First-principles data

[r2SCAN with HSE06 band edges] CuPt2S4 (space group P2/m, No. 10), Va_Pt defect, Wyckoff site 1h, x = 0.5, y = 0.5, z = 0.5 (remark: further charges may be stable): lattice relaxation energy for hole capture by the -1 charge state = 0.05 eV, emission FWHM at 300 K for hole capture in charge state -1 = 0.12 eV
[DD-RSH-CAM] tetragonal BaTiO3, Si_O defect, Wyckoff position 1b at (0.5, 0.5, 0.04) (remark: By its imaginary polar vibration the perfect crystal would distort at 0 K, and these numbers are for the undistorted form): lattice relaxation energy for hole capture by the +3 charge state = 1.66 eV, average phonon energy ⟨ħω⟩ for hole trapping at a defect of charge +3 = 54 meV, emission FWHM at 300 K for hole capture in charge state +3 = 0.80 eV